With PBE, we obtain for SrCa₂Bi₂ (No. 164) a total spin moment of 0.00 μB/formula unit.